Calculated properties

* Si2STe2Se (space group Cm): r²SCAN+D3(BJ) mean distance from Se to its 2 nearest neighbours 2.295 Å, mean distance from Te to its 2 nearest neighbours 2.502 Å